Q: What does DFT-r2SCAN give for Hf2Rh3Pd3 (No. 47)?
A: The absolute local spin moment on Rh including SOC is 0.31 Bohr magnetons, the absolute local spin moment on Pd including SOC is 0.14 Bohr magnetons and the total spin magnetization with SOC is 1.15 μB per formula unit.

Task: estimate the r²SCAN+rVV10 result for BaSrMnTe3 (No. 63).
Answer: absolute local spin moment on Mn including SOC 4.30 Bohr magnetons

Q: What does DFT-r2SCAN give for NpHfN2Te (No. 11)?
A: The absolute local spin moment on Np including SOC is 2.38 Bohr magnetons.

Task: estimate the DFT-r2SCAN result for Hf3MnFe8 (No. 160).
Answer: absolute local spin moment on Hf including SOC 0.59 Bohr magnetons, absolute local spin moment on Mn including SOC 3.65 Bohr magnetons and total spin magnetization with SOC 19.20 μB per formula unit

Q: What does r²SCAN+U+rVV10 give for α-Tl4CrI6?
A: The absolute local spin moment on Cr including SOC is 3.73 Bohr magnetons and the total spin magnetization with SOC is 4.01 μB per formula unit.

Task: estimate the r²SCAN+U+rVV10 result for Tl4MnI7 (No. 11).
Answer: absolute local spin moment on Mn including SOC 4.52 Bohr magnetons and total spin magnetization with SOC 4.97 μB per formula unit

Q: What does r²SCAN+rVV10 give for RbAgPaTe3 (No. 11)?
A: The absolute local spin moment on Pa including SOC is 0.95 Bohr magnetons.

Task: estimate the DFT-r2SCAN result for Sc4Pt (No. 87).
Answer: absolute local spin moment on Sc including SOC 0.20 Bohr magnetons

Q: What does DFT-r2SCAN give for Ta3Mn8In (P3m1)?
A: The absolute local spin moment on Ta including SOC is 0.14 Bohr magnetons.

Q: What does r²SCAN+U give for ZnNiTe3O8 (C2)?
A: The absolute local spin moment on Ni including SOC is 1.70 Bohr magnetons.

Task: estimate the DFT-r2SCAN result for La3AcCu2O8 (No. 99).
Answer: absolute local spin moment on Cu including SOC 0.47 Bohr magnetons

Task: estimate the r²SCAN+rVV10 result for BaNiUSe3 (No. 63).
Answer: absolute local spin moment on Ni including SOC 0.36 Bohr magnetons, absolute local spin moment on U including SOC 2.03 Bohr magnetons and total spin magnetization with SOC 1.91 μB per formula unit